Simulation summary

When ScZn2Al (space group Amm2) is calculated with r2SCAN meta-GGA, the width of hyperbolic range is 0.00 eV and the mean interband ε2 from 800 to 2500 nm is 41.

When orthorhombic manganese aluminum (space group Imma) (spin-paired calculation) is calculated with r2SCAN meta-GGA (remark: doubtful: it includes the strain energy of another functional's geometry), the energy relative to the ferromagnetic start is 424.1 meV per Mn atom.

When tetragonal IrTiCu6 (space group P4/mmm) is calculated with HSE06 hybrid DFT, the calculated band gap is 0.00 eV.

When tetragonal Cs2WOF5 (space group I4mm) is calculated with r2SCAN+U, the electron mass (in the ab plane) is 9.0 m_e and the electron mass (along c) is 9.8 m_e.

When the Cl_i defect in amorphous O66.67Zr33.33 is calculated with HSE06 hybrid DFT (remark: this method missed its lab check; a learned potential made the glass; only 3 of 6 sites gave a value), the standard deviation over sites of the vertical level above valence band (charge +1 to 0) is 0.26 eV.

We ran r2SCAN+D3(BJ) on the (100) surface of Mg7InSn2 (space group I4/mmm) (7.2 Å film) and found that its surface energy is 0.79 J/m².

When tetragonal DyNi2P2 (space group I4/mmm) is calculated with r2SCAN meta-GGA, the volume is 13.8 Å³ per atom.

We ran r2SCAN + spin-orbit coupling on tetragonal Ba8AgBi5 (space group I-4) and found that its r2SCAN gap with the coupling is 0.60 eV.